Formula, Space group, Functional, Result
WNi3, P63/mmc, DFT (PBEsol), unit-cell volume 92.30 Å³; number of formula units Z 2; volume per atom 11.54 Å³
potassium lithium tin iodide KLiSn4I10, I422, optB88-vdW, cell volume V 1242 Å³; number of formula units Z 2
rubidium chromium chloride Rb2CrCl4, I4/mmm, r2SCAN+U+rVV10, conventional cell volume 395.6 Å³; number of atoms in the cell 14
LuU2O2Se3, I4/mmm, r2SCAN meta-GGA, cell volume V 336.0 Å³; number of atoms in the cell 16
potassium plutonium chloride K2PuCl6, C2/m, DFT (PBEsol), volume of the conventional unit cell 534.8 Å³; number of formula units Z 2
ferroelectric LiNbO3, R3c, PET-OMAD-S (machine-learned potential), unit-cell volume (hexagonal axes) 315.5 Å³; number of formula units Z 6; volume per atom 10.52 Å³
titanium oxide Ti3O4, Fd-3m, r2SCAN meta-GGA, volume of the unit cell (Z = 8) 616.6 Å³
YSH, P-6m2, MACE-MPA-0 (machine-learned potential), unit cell volume (3 atoms) 46.26 Å³
intermetallic HfAgZn, I4mm, r2SCAN meta-GGA, unit-cell volume 104.7 Å³; number of atoms in the cell 6
intermetallic PdCu2Sn4, R-3m, DFT-LDA, "volume of the conventional unit cell (hexagonal axes, 21 atoms) 414.3 Å³"
potassium gallium fluoride K3GaF6, Fm-3m, r2SCAN meta-GGA, conventional cell volume (40 atoms) 657.2 Å³
intermetallic Sc4Pt2CuCd, C2/m, DFT (PBEsol), cell volume V (16 atoms) 286.1 Å³
intermetallic ScPdCuSn, F-43m, PET-MAD-S 1.6 (machine-learned potential), volume of the unit cell 269.1 Å³; number of atoms in the cell 16
thallium fluoride TlF, Pbcm, r2SCAN+rVV10, cell volume V (Z = 4) 163.6 Å³
gold bismuth telluride AuBiTe2, R-3m, HSE06 hybrid DFT, "cell volume (hexagonal axes, 12 atoms) 340.6 Å³"
bismuth americium oxide BiAm3O3, C2/m, r2SCAN meta-GGA, conventional cell volume (Z = 4) 579.3 Å³
YCo2B2C, I4/mmm, DFT (PBEsol), cell volume V 125.0 Å³; number of formula units Z 2; volume per atom 10.42 Å³
NiAs-type AlAs, P6_3/mmc, AM05, volume of the unit cell 72.93 Å³; number of atoms in the cell 4; volume per atom 18.23 Å³
Ti2Co2SbAs, P-4m2, DFT (PBE), conventional cell volume 95.30 Å³; number of formula units Z 1; volume per atom 15.88 Å³
delta-AuSn, P6_3/mmc, r2SCAN meta-GGA, unit cell volume (Z = 2) 92.06 Å³; volume per atom 23.02 Å³
intermetallic CrNi2Pd, P4/mmm, r2SCAN meta-GGA, unit cell volume 49.56 Å³; number of atoms in the cell 4
Ag2GeSTe2, Cmc2_1, r2SCAN meta-GGA, unit cell volume 669.6 Å³; number of formula units Z 4
In3P2Sb, Cm, PET-OMAD-S (machine-learned potential), conventional cell volume 677.0 Å³; number of formula units Z 4; volume per atom 28.21 Å³
barium tantalum tin oxide Ba2TaSnO6, P4/mmm, DFT (PBEsol), volume of the conventional unit cell (10 atoms) 143.7 Å³